DFT results

Within r2SCAN, rhombohedral Ce₆HoO₁₂ in R-3 (remark: 4f moments left out; the magnetic order is undecided) is found to have a total spin moment per formula unit of 3.00 μB.

LiLuOF2 in Pbcm was studied in r2SCAN, where its total magnetic moment equals 0.00 μB per formula unit.

Within PBE, hexagonal MoReTe₄ in P-6m2 (remark: another spin order may be lower) is found to have a total magnetic moment of 0.52 μB per formula unit.

monoclinic LiFeAs₂O₇ in C2 was studied in r²SCAN+U, where its net moment equals 0.00 μB per formula unit.

cubic molybdenum trioxide in I23 was studied in r2SCAN, where its net magnetic moment per formula unit equals 0.00 μB.

rhombohedral W₄Mn₃ in R-3m was studied in HSE06 (remark: another spin order may be lower), where its total spin moment per formula unit equals 10.77 μB.

Within optB88-vdW, tetragonal NaCuS in P4/nmm is found to have a total spin moment per formula unit of 0.00 μB.

Within LDA (VWN), monoclinic Ni₂CuZn in C2/m is found to have a net magnetic moment of 0.00 μB/formula unit.

Within r2SCAN, orthorhombic VFeB₂ in Pmc2₁ is found to have a magnetic moment of 2.33 μB/formula unit.

Within HSE06, orthorhombic ZrSnO₃ in Pbam is found to have a magnetic moment of 0.00 μB per formula unit.

Ca2MnTaO6 in P21/m was studied in LDA (remark: other calculations of this phase find no net moment), where its total spin moment equals 4.0 μB per formula unit.

Within r2SCAN, orthorhombic W₂SeS₃ in Pnma is found to have a magnetic moment per formula unit of 0.00 μB.

Within LDA, ZrCuAl in Imma (remark: doubtful: a missing or small moment may come from starting with too little spin, or none) is found to have a total magnetic moment per formula unit of 0.00 μB.

Within r2SCAN, monoclinic BiIr₂SbS₂ in P2₁ is found to have a net moment of 0.00 μB per formula unit.

L12 Ni₃Fe in Pm-3m was studied in r2SCAN, where its total spin moment equals 5.25 μB/formula unit.

tetragonal Cu(OH)Br in I4/mmm was studied in r²SCAN+rVV10 (remark: the magnetic order is undecided), where its magnetic moment equals 0.78 μB/formula unit.